Crystal; Symmetry; Method; Result
ordered In0.75Ga0.25Sb; Amm2; PET-MAD-S 1.6+D3(BJ) (machine-learned potential); "volume of the unit cell 526.7 Å³; number of atoms in the cell 16; volume per atom 32.92 Å³"
AgC2N3; Pnma; DFT-r2SCAN; "volume of the unit cell 349.4 Å³; number of atoms in the cell 24"
InZr2C MAX phase; P63/mmc; MACE-MPA-0 (machine-learned potential); "volume of the unit cell (Z = 2) 146.9 Å³; volume per atom 18.36 Å³"
TaAsO5; P4/nmm; DFT (LDA); "volume of the unit cell (14 atoms) 173.7 Å³; volume per atom 12.40 Å³"
NbTiSiGe; Pm; DFT-PBE; volume of the unit cell (Z = 2) 127.6 Å³
Ba-In-Bi compound BaInBi; Pnma; r2SCAN+rVV10; "volume of the unit cell 450.4 Å³; number of formula units Z 4"
P3S3O2; I4/mmm; HSE06+D3(BJ); "volume of the unit cell 433.7 Å³; number of formula units Z 4; volume per atom 13.55 Å³"
cadmium mercury zinc sulfide (CdHg4Zn3S8); R3m; DFT-PBEsol; "volume of the unit cell (hexagonal axes) 1097 Å³; number of formula units Z 3"